DFT results

When SrRu2Sn3 in Cmcm is calculated with r2SCAN meta-GGA, the colour CIELAB (L*) is 70, the colour CIELAB (a*) is 5, the colour CIELAB (b*) is 1 and the colour CIELAB (C*) is 5. We ran r2SCAN meta-GGA on Ca2Au4Al3 in No. 64 and found that its colour CIELAB (L*) is 87, its colour CIELAB (a*) is -1, its colour CIELAB (b*) is 3 and its colour CIELAB (C*) is 3. We ran r2SCAN+rVV10 on Sn2SbAs in No. 160 and found that its colour CIELAB (L*) is 88, its colour CIELAB (a*) is 1, its colour CIELAB (b*) is -1 and its colour CIELAB (C*) is 2. When Sr3Cu2Si4 in No. 12 is calculated with r2SCAN meta-GGA, the colour CIELAB (L*) is 68, the colour CIELAB (a*) is 1, the colour CIELAB (b*) is 4 and the colour CIELAB (C*) is 4.